Computed values

formula  symmetry  method  remark  result
rhombohedral Na2(N3)Cl  R-3m  r2SCAN+rVV10  -  magnetic moment 0.00 μB per formula unit
rhombohedral CuBe7Zn4  R3m  r²SCAN  -  total magnetization per formula unit 0.00 Bohr magnetons
Co2V2O7  C2/m  BEEF-vdW  other calculations of this phase find no net moment  total spin moment 6.00 μB per formula unit
hexagonal Rb2Cu2SeS  P-6m2  r2SCAN+rVV10  -  net magnetic moment 0.00 μB per formula unit
trigonal CoIr  P3m1  HSE06  another spin order may be lower  magnetic moment 2.41 μB/formula unit
hexagonal SrAs2O6  P63/mcm  HSE06  -  magnetic moment per formula unit 0.00 μB
half-Heusler HoAuPb  -  r²SCAN  other calculations of this phase find no net moment  magnetic moment 3.63 μB/formula unit
tetragonal ZnAl2GeN4  I-42m  r²SCAN  -  magnetic moment 0.00 μB/formula unit
tetragonal K2Eu2OS2  I4/mmm  PBE  -  magnetic moment 14.0 μB/formula unit
cubic TlInSiF6  Fm-3m  r2SCAN+rVV10  -  total magnetic moment 0.00 μB/formula unit
tetragonal Sr2ErPt4Al3  P-4m2  PBEsol  another spin order may be lower  total magnetic moment 2.58 μB per formula unit
SrCoWO6  C2  r2SCAN+U  -  magnetic moment 0.00 μB per formula unit
BaNiSn2  Cmcm  r²SCAN  -  magnetic moment 0.00 μB per formula unit
ErFeO3 orthoferrite  -  HSE06  in its own antiferromagnetic order; 4f moments left out  magnetic moment 0.00 μB per formula unit
hexagonal Ca2BiCl  P63/mmc  r²SCAN  -  magnetic moment 0.00 μB/formula unit
orthorhombic Sr2WO5  Pnma  r2SCANh  -  net moment per formula unit 0.00 μB
orthorhombic BaCaPb  Pnma  r²SCAN  -  total spin moment per formula unit 0.00 μB
triclinic NaMnB2O5  P1  r2SCAN+U  -  magnetic moment 4.00 μB per formula unit
trigonal CuInBr4  P-3  r2SCAN+rVV10  -  magnetic moment 0.00 μB/formula unit
monoclinic AgGa2AsSe2  Cc  r2SCAN+rVV10  -  total magnetic moment per formula unit 0.00 μB
orthorhombic Sc7W3O20  P21212  r2SCAN+U  the magnetic order is undecided  magnetic moment 1.00 μB/formula unit
BiGaO3  Pnma  r2SCAN+U+rVV10  -  magnetic moment 0.00 μB per formula unit
Cr2Fe3O8  Cmce  r²SCAN  another spin order may be lower  total spin moment per formula unit 10.0 μB
cubic TaFe4Pd  F-43m  r²SCAN  -  total magnetic moment 9.11 μB per formula unit